First-principles data

| compound | symmetry | theory | bulk modulus [GPa] |
|---|---|---|---|
| Mn6GePo4 | P4/nmm | r2SCAN+rVV10 | 24 |
| Ru2ZnP | Cmcm | DFT-r2SCAN | 207 |
| La3CuZn3 | Imm2 | DFT-r2SCAN | 46 |
| Fe2CoAl | F-43m, #216 | DFT-r2SCAN | 166 |
| Sc2Ir3Ge | R-3m, #166 | DFT-r2SCAN | 205 |
| B2 LaMg | Pm-3m | DFT-PBEsol | 37 |
| YMg4Rh | Pmma, #51 | r2SCAN+rVV10 | 55 |
| HfMo3 | Immm, #71 | DFT-r2SCAN | 215 |
| Na2CrO4 (disodium chromate) | R-3, #148 | r2SCAN+U | 28 |
| CdBiSb | P1, #1 | r2SCAN+rVV10 | 43 |
| Ba2TaN3 | C2/c, #15 | DFT-r2SCAN | 66 |
| Cs8Fe2O7 | P21/c | r2SCAN+U | 32 |